Computed values

Within r²SCAN, CaAg₂In₂ in C2/m, monoclinic is found to have an energy above hull of 71 meV/atom, a cohesive energy of 2.81 eV/atom, a states at Fermi level of 0.44 per eV per atom, an unenhanced Sommerfeld coefficient of 5.15 mJ/(mol K²) and a density of 6.62 g/cm³.

YMg₄Zn in Pmma, orthorhombic was studied in r²SCAN, where its energy above hull equals 50 meV/atom, its cohesive energy equals 2.19 eV/atom, its states at Fermi level equals 0.40 per eV per atom, its unenhanced Sommerfeld coefficient equals 5.70 mJ/(mol K²) and its density equals 3.06 g/cm³.

Ga₃BN₄ in P4̄3m, cubic was studied in r²SCAN, where its mean linear thermal expansion coefficient at 300 K equals 3.775 10⁻⁶/K, its mean Grüneisen parameter at 300 K equals 0.969, its heat capacity at constant pressure at 300 K equals 127.36 J/(mol K) and its entropy at 298.15 K equals 102.80 J/(mol K).

Within r2SCAN, harmonic, Hf₃ZrO₈ in I4̄2m, tetragonal is found to have a ratio of the lowest phonon gap's upper edge to its lower (1 if there is no gap) by r2SCAN of 1, a zero-point energy by r2SCAN of 67.0 meV per atom and a vibrational entropy at 298 K by r2SCAN of 244 J/(mol K).

Ca₂CuNiN₂ in Pmmm, orthorhombic was studied in r²SCAN, where its energy above hull equals 2 meV/atom, its cohesive energy equals 4.42 eV/atom, its states at Fermi level equals 0.22 per eV per atom, its unenhanced Sommerfeld coefficient equals 3.18 mJ/(mol K²) and its density equals 4.29 g/cm³.

AlSiTe in R3̄m, rhombohedral was studied in r2SCAN+rVV10, where its vibrational entropy (50 K) equals 11.1 J/(mol K), its vibrational entropy (100 K) equals 30.0 J/(mol K), its vibrational entropy (200 K) equals 63.0 J/(mol K), its vibrational entropy (298 K) equals 87.6 J/(mol K), its vibrational entropy (600 K) equals 136.5 J/(mol K) and its vibrational entropy (1000 K) equals 174.0 J/(mol K).

TbMn2Si2 in I4/mmm was studied in r²SCAN, where its vibrational entropy (50 K) equals 9.5 J/(mol K), its vibrational entropy (100 K) equals 38.5 J/(mol K), its vibrational entropy (200 K) equals 95.5 J/(mol K), its vibrational entropy (298 K) equals 138.0 J/(mol K), its vibrational entropy (600 K) equals 220.0 J/(mol K) and its vibrational entropy (1000 K) equals 283.0 J/(mol K).

Within r²SCAN, Ti2Ta4Nb5 in P-1 is found to have an energy above hull of 24 meV/atom, a cohesive energy of 6.65 eV/atom, a states at Fermi level of 1.36 per eV per atom, an unenhanced Sommerfeld coefficient of 35.3 mJ/(mol K²), a density of 10.86 g/cm³ and a formation energy with spin-orbit coupling of 0.017 eV/atom.

Within GGA-PBEsol, AuAgS₄ in P2/c, monoclinic is found to have a lowest optical phonon at the zone centre (negative if imaginary) of 54.31 cm⁻¹, a mean linear thermal expansion coefficient at 300 K of 14.54 10⁻⁶/K, a mean Grüneisen parameter at 300 K of 0.933, a heat capacity at constant pressure at 300 K of 136.92 J/(mol K) and an entropy at 298.15 K of 195.96 J/(mol K).

Sc2ZrAl in I-4m2 was studied in r²SCAN, where its energy above hull equals 66 meV/atom, its cohesive energy equals 4.57 eV/atom, its states at Fermi level equals 0.57 per eV per atom, its unenhanced Sommerfeld coefficient equals 5.36 mJ/(mol K²) and its density equals 4.01 g/cm³.

Y₃ScSi₂C in Immm, orthorhombic was studied in r²SCAN, where its energy above hull equals 44 meV/atom, its cohesive energy equals 5.52 eV/atom, its states at Fermi level equals 0.07 per eV per atom, its unenhanced Sommerfeld coefficient equals 1.19 mJ/(mol K²) and its density equals 4.08 g/cm³.

Within r²SCAN, VW4Si10 in I4/mmm is found to have an energy above hull of 10 meV/atom, a cohesive energy of 5.88 eV/atom, a states at Fermi level of 0.18 per eV per atom, an unenhanced Sommerfeld coefficient of 6.5 mJ/(mol K²), a density of 8.92 g/cm³ and a formation energy with spin-orbit coupling of -0.314 eV/atom.

Within PBEsol+DMFT, WNb₃S₄Se₂Te₂ in P3m1, trigonal is found to have an electronic heat capacity coefficient γ of 37.37 mJ/(mol K²).

Ti₂MnGa in P4/mmm, tetragonal was studied in r²SCAN, where its cohesive energy equals 4.23 eV/atom, its states at Fermi level equals 0.29 per eV per atom, its unenhanced Sommerfeld coefficient equals 2.72 mJ/(mol K²) and its density equals 6.44 g/cm³.

Within r2SCAN+rVV10, AgTiTe₃ in P2₁/m, monoclinic is found to have an energy above hull of 86 meV/atom, a cohesive energy of 3.56 eV/atom, a states at Fermi level of 0.35 per eV per atom, an unenhanced Sommerfeld coefficient of 4.10 mJ/(mol K²), a density of 6.46 g/cm³ and a formation energy with spin-orbit coupling of -0.438 eV/atom.

Within r²SCAN, Zr3Ni2IrZn3 in P-62m is found to have an energy above hull of 73 meV/atom, a cohesive energy of 4.71 eV/atom, a states at Fermi level of 0.64 per eV per atom, an unenhanced Sommerfeld coefficient of 13.50 mJ/(mol K²), a density of 9.05 g/cm³ and a formation energy with spin-orbit coupling of -0.495 eV/atom.